DFT results

Task: estimate the GFN1-xTB (tight binding) result for trigonal PbSi5C6 [P3m1].
Answer: volume of the unit cell 146.0 Å³, number of atoms in the cell 12 and volume per atom 12.17 Å³